Simulation summary

We ran r²SCAN, quasi-harmonic to first order, at constant pressure, with the electrons' part, if any on BaMg₂O₃ (Immm) and found that its heat capacity at constant pressure at 300 K by r2SCAN is 122.4 J/(mol K).

When Y3Cu5 (Cmcm) is calculated with r²SCAN, quasi-harmonic to first order, at constant pressure, with the electrons' part, if any, the heat capacity at constant pressure at 300 K by r2SCAN is 200.8 J/(mol K).

In the lab, HfC (Fm-3m) shows a heat capacity of 37.28 J/(mol K) (295.35 K, zone-refined). When rock-salt HfC (Fm3̄m) is calculated with r²SCAN, quasi-harmonic to first order, at constant pressure, with the electrons' part, if any, the heat capacity at constant pressure at 300 K by r2SCAN is 38.2 J/(mol K).

When ScNi₃Si₂ (C2/m) is calculated with r²SCAN, quasi-harmonic to first order, at constant pressure, with the electrons' part, if any, the heat capacity at constant pressure at 300 K by r2SCAN is 135.6 J/(mol K).

When Ca₃ZnAl₆O₁₃ (R3m) is calculated with r²SCAN, quasi-harmonic to first order, at constant pressure, with the electrons' part, if any, the heat capacity at constant pressure at 300 K by r2SCAN is 400 J/(mol K).

When Li₃Ag₂F₄ (P3̄m1) is calculated with r²SCAN, quasi-harmonic to first order, at constant pressure, with the electrons' part, if any, the heat capacity at constant pressure at 300 K by r2SCAN is 207.9 J/(mol K).

When VCoAs (Pnma) is calculated with r²SCAN, quasi-harmonic to first order, at constant pressure, with the electrons' part, if any, the heat capacity at constant pressure at 300 K by r2SCAN is 69.3 J/(mol K).

We ran r²SCAN, quasi-harmonic to first order, at constant pressure, with the electrons' part, if any on Li₃Al₂ (R3̄m) and found that its heat capacity at constant pressure at 300 K by r2SCAN is 112.0 J/(mol K).